First-principles data

Q: What does DFT-PBEsol give for IrCu$_2$Al$_3$ (Fmm2)?
A: The cell volume (Z = 4) is 327.5 Å³ and the volume per atom is 13.65 Å³.

Task: estimate the DFT (LDA) result for LaAuO$_3$ (Ama2).
Answer: cell volume 288.4 Å³ and number of atoms in the cell 20

Task: estimate the PET-OMAD-S (machine-learned potential) result for In$_2$LiGe (F-43m).
Answer: cell volume (16 atoms) 342.3 Å³

Task: estimate the DFT-r2SCAN result for Ca2Pd2Al (C2/c).
Answer: cell volume (Z = 4) 433.2 Å³

Q: What does DFT-r2SCAN give for Th$_2$Co$_2$In (Cmmm)?
A: The cell volume (Z = 2) is 214.2 Å³ and the volume per atom is 21.42 Å³.

Task: estimate the DFT-PBEsol result for MgCdPb$_2$P$_4$ (I-4).
Answer: cell volume (16 atoms) 421.7 Å³ and volume per atom 26.36 Å³

Q: What does PET-MAD-S 1.6+D3(BJ) (machine-learned potential) give for LiAsH$_6$ (R-3)?
A: The cell volume (hexagonal axes, 24 atoms) is 210.8 Å³.

Task: estimate the DFT-PBEsol result for Sn$_2$HgBi$_2$ (P4/mbm).
Answer: cell volume (10 atoms) 292.4 Å³

Q: What does r2SCAN+rVV10 give for NiAs-type BaO (P63/mmc)?
A: The cell volume (4 atoms) is 83.32 Å³.

Task: estimate the DFT-PBE result for Mg$_2$Ag (Pnma).
Answer: cell volume (12 atoms) 239.3 Å³

Q: What does PET-MAD-S 1.6 (machine-learned potential) give for LiCaMgSiN$_3$ (C2/m)?
A: The cell volume is 324.2 Å³ and the number of formula units Z is 4.

Q: What does DFT-r2SCAN give for TiMnPd$_2$ (I4/mmm)?
A: The cell volume is 120.2 Å³ and the number of atoms in the cell is 8.

Task: estimate the DFT-r2SCAN result for Ti2Po (P4/nmm).
Answer: cell volume (Z = 2) 129.9 Å³

Task: estimate the SevenNet-0 (machine-learned potential) result for TaN (P-62m).
Answer: cell volume (6 atoms) 69.28 Å³

Q: What does MS2 give for SrC$_6$ (Pm-3m)?
A: The cell volume is 74.39 Å³, the number of atoms in the cell is 7 and the volume per atom is 10.63 Å³.

Q: What does SevenNet-l3i5 (machine-learned potential) give for CrRh$_2$ (P6$_3$/mmc)?
A: The cell volume (Z = 2) is 81.01 Å³ and the volume per atom is 13.50 Å³.

Q: What does DFT-PBEsol give for wurtzite SiGe (P6$_3$mc)?
A: The cell volume is 85.67 Å³ and the number of formula units Z is 2.

Q: What does DFT-PBEsol give for SiGeBi$_6$O$_{14}$ (C2)?
A: The cell volume is 588.1 Å³, the number of atoms in the cell is 44 and the volume per atom is 13.37 Å³.

Q: What does PET-MAD-S 1.6 (machine-learned potential) give for GaAl3N2As2 (Cm)?
A: The cell volume (16 atoms) is 252.1 Å³.

Task: estimate the PET-OMat-S (machine-learned potential) result for Cd$_2$SeTe (P3m1).
Answer: cell volume 132.3 Å³, number of formula units Z 1 and volume per atom 33.06 Å³

Task: estimate the PET-OMAD-S (machine-learned potential) result for L12 Pt$_3$Sc (Pm-3m).
Answer: cell volume 61.65 Å³ and number of atoms in the cell 4

Q: What does PET-OMat-S (machine-learned potential) give for IrNiCu$_2$ (P4mm)?
A: The cell volume is 49.41 Å³, the number of atoms in the cell is 4 and the volume per atom is 12.35 Å³.

Task: estimate the PET-OMAD-S (machine-learned potential) result for Zr$_3$Pd$_5$AuAl$_3$ (Imm2).
Answer: cell volume (24 atoms) 396.0 Å³

Task: estimate the DFT-PBE result for fcc cobalt.
Answer: cell volume 43.54 Å³ and number of atoms in the cell 4